Simulation summary

| crystal | symmetry | system | theory | remark | result |
|---|---|---|---|---|---|
| Cr1 Cu2 S8 Ti3 | R-3m | S-site N (N_S) (next to 1 Cu and 3 Ti), 1/16 substitution | LDA | not the ground state; doubtful | spin polarisation near the Fermi level -4.54 %; net spin moment of the cell 5.452 μB |
| Nb1 Si2 Ti1 Y2 | P-4m2 | - | HSE06 | - | spin polarisation near the Fermi level 40.95 %; largest spin moment on one atom 0.352 μB |
| (010)-oriented Co1 Cu7 surface | P21/m | 3.7 Å thick | r2SCAN | doubtful | spin polarisation near the Fermi level -14.49 % |
| Pd4 Pt1 Rh1 | - | thin (001)-oriented layer, thickness ≈ 13 Å, indices referred to the ordered cell, Ag substituted for the outermost Pd | PBEsol | - | spin polarisation near the Fermi level -3.82 % |
| HfCo2Sn | Pm-3m | - | PBEsol | - | spin polarisation near the Fermi level -23.54 %; largest spin moment on one atom 0.675 μB; magnetocrystalline anisotropy (positive for an easy axis) 0.000 meV/atom; magnetocrystalline anisotropy per volume (positive for an easy axis) 0.000 MJ/m³; orbital moment of the most magnetic element 0.051 μB; energy relative to the Fm-3m order 141.5 meV/atom |